Calculated properties

Ag3In2Ga5 (C2/c) | r²SCAN | average QTAIM charge of Ag: -0.33 e | average QTAIM charge of In: 0.37 e | average QTAIM charge of Ga: 0.05 e
MgIn2 (C2/m) | r²SCAN | average QTAIM charge of Mg: 1.38 e | average QTAIM charge of In: -0.69 e